{"formula": "CsKPoO3", "sg": "P-3m1", "xc": "r2SCAN", "average QTAIM atomic volume of Cs [Å3]": 35.1, "average QTAIM atomic volume of K [Å3]": 19.7, "average QTAIM atomic volume of Po [Å3]": 27.1, "average QTAIM atomic volume of O [Å3]": 19.3}
{"formula": "Sr(OH)Cl·4H2O", "sg": "P-1", "xc": "r2SCAN+rVV10", "in-plane electron mass [mₑ]": 0.50, "electron DOS effective mass [mₑ]": 0.52, "Nc at room temperature [cm^-3]": 9.4e+18, "spacing of the two lowest CBs [eV]": 2.10, "effective mass of holes [mₑ]": 13, "in-plane mh* [mₑ]": 10}
{"formula": "YAg2", "sg": "I4/mmm", "xc": "r2SCAN", "position of the reflectivity dip [nm]": 700, "reflectivity at the dip wavelength [%]": 46}
{"formula": "Mg2CuIn3", "sg": "Cmcm", "xc": "r2SCAN", "Cu quadrupolar coupling magnitude [MHz]": 9.29, "highest Cu NQR frequency [MHz]": 4.78}
{"formula": "TiAuCuZn", "sg": "F-43m", "xc": "HSEsol", "electronic DOS in a window of about ±0.2 eV centered on the Fermi energy [states/eV per atom]": 0.299, "avg. Fermi velocity vF [10⁵ m/s]": 5.094}
{"formula": "Na2CdSiS4", "sg": "I-4", "xc": "r2SCAN shifted to the HSE06 gap", "refractive index n (λ → ∞)": 2.03, "high-frequency dielectric constant ε∞": 4.14, "real part of the complex refractive index at 589 nm": 2.11, "birefringence in the long-wavelength limit": 0.028, "Δn at 589 nm": 0.025, "Abbe value": 20}
{"formula": "NaUVO5", "sg": "C2/c", "xc": "r2SCAN+U", "valence-band hole effective mass at an angle of 6° to a [mₑ]": 5.8, "hole effective mass at 6° from the c* axis [mₑ]": 17, "b-axis hole effective mass [mₑ]": 23}
{"formula": "AlTaO4 (aluminum tantalate)", "sg": "C2/m", "case": "Be replacing Al (BeAl)", "xc": "r2SCAN, against HSE06's band edges", "acceptor level position above Ev [eV]": 1.74, "ionisation energy of the defect's deepest level with respect to the closer band edge [eV]": 1.74}
{"formula": "cubic yttrium oxyfluoride", "sg": "F-43m", "xc": "r2SCAN+U, at the ground state's structure", "estimated EC − E_5d(Ce³⁺) [eV]": 1.01}
{"formula": "SrZrO3/NaTaO3 interface (substrate: KTaO3(001))", "xc": "a dielectric-dependent hybrid with spin–orbit coupling", "remark": "this method failed a lab check: barrier for electrons", "electron barrier from SrZrO3 into NaTaO3 [eV]": -1.528}
{"formula": "Mn3Ni5", "sg": "Cmmm", "xc": "r2SCAN+DMFT at 600 K with a fixed double counting, paramagnetic", "DMFT spectral gap in the paramagnetic state [eV]": 0.0, "instantaneous local moment (DFT+DMFT) [μ_B]": 3.439, "local magnetic moment at long times in dynamical mean-field theory [μ_B]": 3.19}
{"formula": "CoPtNiSi3", "sg": "Pmm2", "xc": "HSE06", "remark": "doubtful: it includes the strain energy of another functional's geometry", "formation energy per atom [eV/atom]": -0.26}